Calculated properties

B3LYP predicts that Cu3TaS3Te in R3m (-1% uniaxial strain along [1-100]) has a calculated energy gap of 2.89 eV. HSE06 gives AuCo₂FeN in #123 a calculated energy gap of 0.00 eV.